DFT results

Task: estimate the PBEsol+DMFT result for α-Ti in P63/mmc (-1.6% uniaxial strain along [1-100]).
Answer: Sommerfeld coefficient γ 2.665 mJ/(mol K²)
As measured, unstrained Ti (P63/mmc) has a Sommerfeld coefficient of 3.34 mJ/(mol K²) (low-temperature calorimetry).

Q: What does PBEsol+DMFT give for NbMn8Fe3 in P3m1 (on the lattice of NbMn8Ru3)?
A: The Sommerfeld coefficient γ is 62.71 mJ/(mol K²).

Q: What does PBEsol+DMFT give for MoCo2Ni in P4/mmm?
A: The Sommerfeld coefficient γ is 5.856 mJ/(mol K²).

Q: What does PBEsol+DMFT give for orthorhombic CoRu3Hf4 in #47 ((001) plane strained biaxially by -0.5%)?
A: The Sommerfeld coefficient γ is 17.008 mJ/(mol K²).

Q: What does PBEsol+DMFT give for orthorhombic Mg2Ni3Pt3 in #47?
A: The Sommerfeld coefficient γ is 53.504 mJ/(mol K²).

Task: estimate the PBEsol+DMFT result for the (010) surface of Nb5Mo in Cmmm (13.7 Å film).
Answer: Sommerfeld coefficient γ 16.962 mJ/(mol K²)

Q: What does PBEsol+DMFT give for monoclinic FeTlSe2 in #12 (remark: not the ground state)?
A: The Sommerfeld coefficient γ is 8.532 mJ/(mol K²).

Q: What does PBEsol+DMFT give for Co7Pt in Fm-3m (+2% biaxial strain in the (001) plane)?
A: The Sommerfeld coefficient γ is 128.48 mJ/(mol K²).

Task: estimate the PBEsol+DMFT result for a (100) slab of orthorhombic tricobalt boride (Co3B) in #62 (slab thickness = 5.1 Å).
Answer: Sommerfeld coefficient γ 78.16 mJ/(mol K²)

Task: estimate the PBEsol+DMFT result for orthorhombic nickel monophosphide (NiP) in #63.
Answer: Sommerfeld coefficient γ 2.066 mJ/(mol K²)

Task: estimate the PBEsol+DMFT result for PdS in P63/mmc.
Answer: Sommerfeld coefficient γ 2.364 mJ/(mol K²)

Q: What does PBEsol+DMFT give for Hf3VN in Pm-3m (on the lattice of Hf3TaN)?
A: The Sommerfeld coefficient γ is 16.755 mJ/(mol K²).